Computed values

We ran r2SCAN on Ba3CaRhO6 in R-3c and found that its G-modulus is 50.9 GPa, its elastic modulus (E) is 131 GPa, its Poisson's ratio ν is 0.29, its ρ is 6.10 g/cm³, its bulk modulus (K) is 103 GPa and its universal anisotropy index (5G_V/GR + KV/KR − 6) is 0.14.

When La4CuMn3P3O4Te in P4/nmm, tetragonal is calculated with r2SCAN, the G-modulus is 37 GPa and the elastic modulus (E) is 97 GPa.

We ran r2SCAN on BaPd2In3 in Cmcm, orthorhombic and found that its G-modulus is 24 GPa and its elastic modulus (E) is 65 GPa.

When Sc3As2Te in I4/mmm is calculated with r2SCAN, the G-modulus is 55.0 GPa, the elastic modulus (E) is 135 GPa, the Poisson's ratio ν is 0.23, the ρ is 5.15 g/cm³, the bulk modulus (K) is 82.5 GPa and the universal anisotropy index (5G_V/GR + KV/KR − 6) is 0.55.